YRhGa₃Ge in I4/mmm, No. 139, without spin polarization / r²SCAN / atomic volume: 18.9 Å^3/atom
BaNi2Zn in R-3m / r²SCAN / atomic volume: 20.6 Å^3/atom